First-principles data

Crystal  Space group  Method  Result
InGaAl2P4  R3m  DFT (PBEsol)  unit cell volume (hexagonal axes) 516.9 Å³; number of formula units Z 3
orthorhombic Mg2SnO4  Cmc2_1, orthorhombic  DFT (r2SCAN)  unit cell volume 297.9 Å³; number of formula units Z 4
BaFeON  Cmce  DFT (r2SCAN)  volume of the unit cell 521.0 Å³; number of atoms in the cell 32; volume per atom 16.28 Å³
TaHfCN  P4/mmm  PET-OMat-S (machine-learned potential)  unit-cell volume 45.81 Å³; number of atoms in the cell 4; volume per atom 11.45 Å³
cubic AuNi  Pm-3m, cubic  DFT-LDA  cell volume (Z = 1) 26.57 Å³
Sb2O3  Fd-3m  MS2  cell volume (Z = 16) 1405 Å³
cubic Lu3ScPd4  Im-3m, cubic  DFT (PBEsol)  cell volume (Z = 2) 303.2 Å³
monoclinic Ba2Mg3O5  C2/m, monoclinic  DFT (r2SCAN)  conventional cell volume 557.6 Å³; number of atoms in the cell 40